First-principles data

| Formula | Space group | Case | Theory | Remark | Result |
|---|---|---|---|---|---|
| beta-elemental mercury | I4/mmm, No. 139 | neutral H in an interstitial position (H_i), cell size N_atoms = 32 | vdW-DF2 | doubtful | density of states within about 0.4 eV of the Fermi level 0.188 states/eV per atom |
| SrCd2O3 | Immm | - | DFT (LDA) | - | energy of formation -1.83 eV per atom |